Computed values

We ran HSE06 hybrid DFT on Ti3Cu2AgS8 [R-3m, No. 166] and found that its unit-cell volume (hexagonal axes) is 776.2 Å³ and its number of formula units Z is 3.

When AgSn2 [I4/mcm, No. 140] is calculated with HSE06 hybrid DFT, the unit-cell volume is 285.9 Å³ and the number of atoms in the cell is 12.

We ran PBE+D3(BJ) on TaSe2 [R-3m] and found that its unit-cell volume (hexagonal axes, 9 atoms) is 193.3 Å³.

When DyHCl2 [P63/mmc, No. 194] is calculated with r2SCAN+rVV10, the unit-cell volume is 154.4 Å³ and the number of atoms in the cell is 8.

When La2Y3ScO9 [P3m1, No. 156] is calculated with r2SCAN meta-GGA, the unit-cell volume (15 atoms) is 211.3 Å³ and the volume per atom is 14.08 Å³.

When Hf2CN [P4/mmm, No. 123] is calculated with DFT-LDA, the unit-cell volume is 46.28 Å³ and the number of atoms in the cell is 4.

When zinc-blende SiGe is calculated with vdW-DF-cx, the unit-cell volume is 175.5 Å³ and the number of formula units Z is 4.

We ran BEEF-vdW on tetragonal PbTiO3 and found that its unit-cell volume (5 atoms) is 71.40 Å³.

When Ba2BeUO6 [Fm-3m, No. 225] is calculated with r2SCAN+U, the unit-cell volume (Z = 4) is 540.4 Å³.

When Nb12Sn3Bi [Fm-3, No. 202] is calculated with r2SCAN meta-GGA, the unit-cell volume (64 atoms) is 1204 Å³.

When LuIrSi [Pnma, No. 62] is calculated with r2SCAN meta-GGA, the unit-cell volume (Z = 4) is 204.0 Å³.

When Zn2Hg2S2TeSe [Pm, No. 6] is calculated with DFT (PBE), the unit-cell volume is 213.5 Å³ and the number of formula units Z is 1.